Simulation summary

formula  symmetry  case  functional  result
La6Sn3O2  I4/mmm, no. 139  -  r2SCAN  DOS at the Fermi level 0.49 per eV per atom
Bi2ZnF8  C2/m  electrons  HSE06 + SOC  S (600 K, doping 1e+18 cm⁻³) -731 uV/K; S (600 K, doping 1e+19 cm⁻³) -532 uV/K; S (600 K, doping 1e+20 cm⁻³) -335 uV/K; S (600 K, doping 1e+21 cm⁻³) -144 uV/K